Calculated properties

r²SCAN+rVV10 gives CsZnCmS3 (Cmcm) a M_tot of 0.00 μB per formula unit. DFT-r2SCAN predicts that Eu4CmS5 (I4/mmm, no. 139) has a M_tot of 20.88 μB per formula unit, a volume magnetization μ0M of 0.99 T and a P(EF) of 38 %. DFT-r2SCAN gives KCmW2O8 (C2/c, no. 15) a M_tot of 0.00 μB per formula unit. r²SCAN+rVV10 predicts that Ba3CmSe7 (Imm2, no. 44) has a M_tot of 6 μB per formula unit, a volume magnetization μ0M of 0.20 T and a P(EF) of 94 %.